Computed values

Formula  Symmetry  Method  Remark  Bulk modulus B0 [GPa]
Hf2Co  I4/mcm, #140  DFT-r2SCAN  -  131
YbMo2Al4  I4/mmm, #139  DFT-r2SCAN  -  133
LaIr3Pd2  P6/mmm, #191  DFT-r2SCAN  -  206
Nb3TeBr4Cl3  P3m1, #156  r²SCAN+rVV10  -  25
CoNiW2As4  P-3m1, #164  DFT-HSE06  -  191
BeHgMnTe3  Imm2, #44  DFT-PBEsol  not the ground state  48
Ba4Zn3Al  Pmm2  DFT-r2SCAN  -  23
PtB  P-3m1  DFT-r2SCAN  -  212
Sc2Ti2C3  C2/m, #12  DFT-r2SCAN  -  151
GaZrF5  P21/c, #14  DFT-r2SCAN  -  43
Ta2WAl3  R-3m, #166  DFT-PBEsol  -  188
Sr3Mg2P4  C2/m  MACE-MPA-0 (machine-learned potential)  -  50